Calculated properties

ordered Mg0.25Zn0.75Te (I-42m), gap: own, wavelength: 589, thickness: 500 / r²SCAN with independent particles and r²SCANh's gap, at 589 nm / index of refraction at λ = 589 nm (if hν is below the direct bandgap) 2.79 / double refraction at 589 nm (if that is longer than the direct-gap wavelength) 0.000